Calculated properties

1. Mo2GaC MAX phase (#194): PBEsol cell volume (8 atoms) 104.1 Å³, volume per atom 13.01 Å³
2. Mg2SnZn2Te5 (#44): LDA cell volume (Z = 2) 648.9 Å³
3. orthorhombic InS (Pnnm): LDA cell volume 177.4 Å³, number of formula units Z 4
4. InAs (Pa-3): PBE+D3(BJ) cell volume (Z = 8) 414.5 Å³
5. NaTlGeF6 (F-43m): r²SCAN+rVV10 cell volume 548.6 Å³, number of formula units Z 4
6. monoclinic Li3In2(PO4)3: r2SCAN cell volume (80 atoms) 936.0 Å³
7. In2GaAsSb2 (#156): PET-OMat-S (machine-learned potential) cell volume 192.5 Å³, number of atoms in the cell 6, volume per atom 32.08 Å³
8. Fe2NiRu5 (#139): r2SCAN cell volume 197.3 Å³, number of atoms in the cell 16
9. BaCaSn (#62): LDA cell volume 422.4 Å³, number of atoms in the cell 12
10. AlGe2N3 (Pca21): r2SCAN cell volume (Z = 12) 909.4 Å³, volume per atom 12.63 Å³
11. CuCd2Al (#6): PBEsol cell volume (Z = 2) 140.6 Å³
12. EuInAlGe2 (#156): HSE06 cell volume 122.7 Å³, number of formula units Z 1